formula; symmetry; case; functional; result; experiment
TiCuIn₂; P4/mmm; -; DFT (r2SCAN); DOS(E_F) 0.41 per eV per atom; -
BaLa₂Nb₂O₉; I4/mmm; -0.5% uniaxial strain parallel to [100]; DFT (PBEsol); electron effective mass m* 0.41 m_0; -
bismuth(III) telluride; Cm; -; r2SCAN+D3(BJ); "lattice parameter a 7.568 Å; b-axis lattice constant 4.374 Å; lattice constant c 10.98 Å; mass per unit volume 7.516 g/cc; mean nearest-neighbour distance 3.094 Å; average distance from Te to its 3 nearest neighbors 3.125 Å"; Bi2Te3 (R-3m): density 7.8587 g/cm³ (293 K, maximum-melting composition, slightly Bi-rich)
Ba2CdC3N6; C2/m; -; PET-OMAD-S (machine-learned potential); maximum zone-centre phonon frequency ω_max of the modelled cell 1995 cm⁻¹; -
LiFe₃PdAl₅; R3m; double counting: fixed, kelvin: 600; PBEsol+DMFT at 600 K with a fixed double counting, paramagnetic; "gap in the paramagnetic DMFT spectral function 0.0 eV; DMFT mass renormalization 1.76; DMFT-calculated electronic heat capacity coefficient per f.u. 45.4 mJ/(mol K²); max. long-lived local moment m_z (DMFT, PM phase) 0.79 μ_B; largest equal-time local moment ⟨m_z²⟩^(1/2) from dynamical mean-field theory (DMFT) 1.82 μ_B"; -
Cs₂SrMgBi₂; P-4m2; -; SevenNet-l3i5 (machine-learned potential); "C44 1.52 GPa; Voigt-Reuss-Hill Poisson ratio ν_VRH 0.369; longitudinal wave speed c_L in a polycrystal 1.685 km/s; S-wave velocity of the polycrystalline material 0.767 km/s; Debye temperature from elastic constants 72.39 K"; -
In₃Sn; I4/mmm; -; DFT (r2SCAN); "In 5s projected DOS at the Fermi level (states/eV per In atom) 0.14; In 5p projected DOS at the Fermi level (states/eV per In atom) 0.26; Sn 5s projected DOS at the Fermi level (states/eV per Sn atom) 0.076; Sn 5p projected DOS at the Fermi level (states/eV per Sn atom) 0.46"; -
Sr2WMoO6; P21/c; -; r2SCAN+U shifted to the HSE06 gap; "calculated absorption edge offset above E_g 0.86 eV; direct-transition absorption onset at α = 10 × 10⁴ cm⁻¹ 2.42 eV; absorption coefficient at 589 nm from direct transitions 1.1 per μm; maximum theoretical PV efficiency for a 0.5-micrometer-thick absorber (direct absorption only) 14.0 %"; -